Cr2ZnB in P63/mmc | GGA-PBEsol | density of states within about 0.2 eV of the Fermi level: 0.942 states/eV per atom | shear modulus (Hill average): 103.5 GPa | Young's modulus (Hill average): 258.8 GPa | elastic constant C11: 302.1 GPa | elastic constant C12: 72.30 GPa | elastic constant C13: 133.3 GPa